Simulation summary

| Compound | Symmetry | System | Theory | Remark | Result |
|---|---|---|---|---|---|
| Cu2ZnSnSe4 | I-42m | - | r2SCAN meta-GGA | - | electrons per atom (filled shells, Sn 5p) 2.0; electrons per atom (filled shells, Se 4p) 4.8; band centre from the Fermi level (filled shells, Se 4p) -3.80 eV |
| holmium tritelluride (HoTe3) | Cmcm | mobile electrons | r²SCAN with spin–orbit coupling | The undoped crystal's own electrons and holes change the coefficient by 10 μV/K or more up to 10²¹ per cm³ at 300 K, up to 10²¹ at 600 K and up to 10²¹ at 900 K, and the second set's often at heavier doping and lower temperature too. Those values hang on the overlap, and on giving electrons and holes the same relaxation time. r2SCAN can close a real gap | Seebeck coefficient at 600 K (doping 1e+18 per cm³) -6 μV/K; Seebeck coefficient at 600 K (doping 1e+19 per cm³) -6 μV/K; Seebeck coefficient at 600 K (doping 1e+20 per cm³) -6 μV/K; Seebeck coefficient at 600 K (doping 1e+21 per cm³) -4 μV/K |
| zinc palladium chloride Zn2PdCl8 | C2/m | - | r²SCAN+rVV10 | - | nearest neighbours (Zn–Cl) 2.18 Å; nearest neighbours (Pd–Cl) 2.34 Å |
| Sc-Pd-Cu-Al compound Sc4Pd2CuAl | R-3m | - | r2SCAN meta-GGA | - | shear modulus 39.7 GPa; Young's modulus 106 GPa; Poisson ratio 0.33; density 5.54 g/cm³; hydrostatic bulk modulus 103 GPa; universal anisotropy index 0.30 |
| KCoNpCl6 | P312 | - | r²SCAN+U+rVV10 | - | volume 29.0 Å³ per atom |
| Sc-Rh-Al compound Sc2RhAl | P4/mmm | - | r2SCAN meta-GGA | - | plasma frequency 4.32 eV; rms Fermi velocity 4.89 ×10⁵ m/s; resistivity times mean free path 13.6 ×10⁻¹⁶ Ω m²; lowest plasma frequency 4.08 eV; highest plasma frequency 4.76 eV; resistivity times mean free path along best axis 12.4 ×10⁻¹⁶ Ω m² |
| yttrium rhodium silicide Y4Rh7Si6 | Im-3m | - | r2SCAN meta-GGA | - | electrons per atom (filled shells, Y 4d) 2.1; band centre from the Fermi level (filled shells, Y 4d) -3.01 eV; electrons per atom (filled shells, Rh 4d) 8.3; band centre from the Fermi level (filled shells, Rh 4d) -2.86 eV; electrons per atom (filled shells, Si 3p) 2.8; band centre from the Fermi level (filled shells, Si 3p) -3.30 eV |
| rubidium cerium bromide RbCe2Br8 | P-1 | - | r²SCAN+U | - | states at the Fermi level per eV per atom of its element (Ce 5d) 0.006; states at the Fermi level per eV per atom of its element (Ce 4f) 4.38; states at the Fermi level per eV per atom of its element (Br 4p) 0.071 |